First-principles data

DFT-r2SCAN run on ZrGeSb [P4/nmm, tetragonal], +2% strain applied along the [001] axis finished: min. optical phonon freq. at Γ (imag. as negative) = 96.19 1/cm
rVV10 run on WTeCl4 [P-1, triclinic] finished: min. optical phonon freq. at Γ (imag. as negative) = 33.05 1/cm